Calculated properties

r2SCAN gives Ca in dilute solid solution in monoclinic Ir$_{2}$BaSi$_{2}$ (P2$_{1}$/c, No. 14) (remark: it replaces Ba; with a chemical potential of -1.87 eV for the replaced atom) a solution energy referenced to the solute's elemental chemical potential of -1.57 eV.

r2SCAN predicts that Cu in dilute solid solution in orthorhombic AlTi$_{3}$ (Pmmn, No. 59) (remark: it replaces Al; with a chemical potential of -1.13 eV for the replaced atom) has a solution energy referenced to the solute's elemental chemical potential of 0.17 eV.

r2SCAN predicts that As in dilute solid solution in D019 Co$_{3}$W (P6$_{3}$/mmc, No. 194) (remark: it replaces Co; with a chemical potential of 0.0 eV for the replaced atom) has a solution energy referenced to the solute's elemental chemical potential of 0.37 eV.

r2SCAN predicts that Ru in dilute solid solution in tetragonal V$_{5}$Ge$_{3}$ (I4/mcm, No. 140) (remark: it replaces V; with a chemical potential of -0.67 eV for the replaced atom) has a solution energy referenced to the solute's elemental chemical potential of -0.52 eV.